When tellurium-site vanadium in tellurium-oxygen glass (33.3 at.% Te and 66.7 at.% O) (site-averaged) is calculated with HSE06 (remark: this method failed its lab check; a learned potential made the glass; only 2 of 6 sites gave a value), the effective Hubbard U in charge state -1 is 0.90 eV.
When Ba2 Cu1 In1 S4 (C2) is calculated with r2SCAN, the volume per atom is 26.0 A^3/atom.
We ran MACE-MPA-0 (machine-learned potential) on Au2 Nb2 W1 (I4/mmm) and found that its lowest Γ-point phonon frequency excluding acoustic modes (imaginary reported as negative) is 79.00 cm^-1.
When Y2NbPt3Ge4 (P-4m2) is calculated with r2SCAN, the net spin moment is 0.00 Bohr magnetons per atom.
When In7 La3 Pd4 (C2/m) is calculated with r2SCAN, the PDOS(E_F) of lanthanum 5d orbitals per eV per atom of La is 0.84, the PDOS(E_F) of lanthanum 4f orbitals per eV per atom of La is 0.089, the PDOS(E_F) of palladium 4d orbitals per eV per atom of Pd is 0.17, the PDOS(E_F) of indium 5s orbitals per eV per atom of In is 0.053 and the PDOS(E_F) of indium 5p orbitals per eV per atom of In is 0.43.
When holes in Bi2 Ca2 O1 Sr2 (I4/mmm) is calculated with r2SCAN+SOC (remark: The undoped crystal's own electrons and holes change the coefficient by 10 μV/K or more up to 10¹⁸ per cm³ at 900 K, and the second set's often at heavier doping and lower temperature too. Those values hang on the gap, and on giving electrons and holes the same relaxation time. r2SCAN usually makes a gap too narrow. HSE06 gives these bands a gap of 0.75 eV), the 900 K Seebeck coefficient when doped to 1e+18 carriers per cubic centimeter is 271 μV/K, the 900 K Seebeck coefficient when doped to 1e+19 carriers per cubic centimeter is 344 μV/K, the 900 K Seebeck coefficient when doped to 1e+20 carriers per cubic centimeter is 168 μV/K and the 900 K Seebeck coefficient when doped to 1e+21 carriers per cubic centimeter is 47 μV/K.
We ran r2SCAN+rVV10 on NbRu4Mo (P-6m2) (on the lattice of NbW4Mo) (remark: doubtful: the average over energy may be far from the value at the Fermi level itself, and can even change the other way) and found that its density of states within about 0.2 eV of the Fermi energy is 0.503 states/eV per atom.
We ran r2SCAN on Si (C2/m) (300 K) and found that its frequency at 50% cumulative lattice thermal conductivity is 86 cm^-1 and its frequency at 90% cumulative lattice thermal conductivity is 194 cm^-1.
When O2 Si1 (C2221) is calculated with LDA, the enthalpy of formation is -3.14 eV atom⁻¹. In the lab, O2 Si1 (phase not stated) shows a formation enthalpy of -911 kJ/mol (298 K, crystalline).
When the yttrium vacancy in F1 O1 Y1 (P21/c) (growth conditions giving the lowest defect formation energy) is calculated with r2SCAN with HSE06 band edges, the formation energy in the +3 charge state with the Fermi level at the valence band maximum is 3.90 eV, the formation energy in the +2 charge state with the Fermi level at the valence band maximum is 4.00 eV, the formation energy in the +1 charge state with the Fermi level at the valence band maximum is 4.83 eV, the formation energy in the -2 charge state with the Fermi level at the valence band maximum is 9.46 eV and the formation energy in the -3 charge state with the Fermi level at the valence band maximum is 12.14 eV.
When F6 Ga2 K1 Rb1 (P1) is calculated with PBEsol+D3(BJ), the conduction-band effective mass is 0.97 m0.
When Al1 Cr5 Si4 (P4/mmm) is calculated with r2SCAN (remark: doubtful), the spin polarization near the Fermi level is -69.48 %.
We ran r2SCAN with HSE06 band edges on O vacancy in BaAl2Sb2O7 (R32) (site 18f at -0.0 0.59 0.07) and found that its ZPL (e⁻ capture at q = +1) is 2.65 eV, its relaxation energy for electron capture in charge state +1 is 0.91 eV, its mean energy of the phonons coupled to electron capture by a center of charge +1 is 56 meV, its lower bound on the Huang–Rhys factor S for electron capture in charge state +1 is 16.1, its classical ΔE_b for nonradiative electron capture at charge +1 is 0.83 eV and its luminescence peak if a centre of charge +1 captures an electron radiatively is 1.74 eV.
We ran r2SCAN on an isolated sheet of Re1 S4 W1 and found that its a-axis length is 3.244 Å, its lattice parameter b is 5.516 Å, its avg. NN distance r_NN is 2.388 Å, its thickness excluding van der Waals radii is 3.136 Å and its average bond length from S to its 3 closest atoms is 2.403 Å.
We ran r2SCAN+rVV10 on Se0.95In0.05 glass (remark: a learned potential made the glass; this method failed its lab check; its conductivities tend to be low) and found that its Allen-Feldman thermal conductivity at 100 K is 0.122 W/m·K, its Allen-Feldman thermal conductivity at 150 K is 0.128 W/m·K, its Allen-Feldman thermal conductivity at 200 K is 0.130 W/m·K, its Allen-Feldman thermal conductivity at 250 K is 0.131 W/m·K, its Allen-Feldman thermal conductivity at 400 K is 0.132 W/m·K and its Allen-Feldman thermal conductivity at 500 K is 0.133 W/m·K.
When Si(001) with a Nb5Si3 overlayer, with interfacial F is calculated with r2SCAN with HSE06 band edges (remark: this method failed its lab check), the Φ_Bn is 0.40 eV and the Φ_Bp is 0.72 eV.